First-principles data

At the GGA-PBEsol level, monoclinic Co3PdNi6 (P21/m) shows a cell volume V (20 atoms) of 217.2 Å³.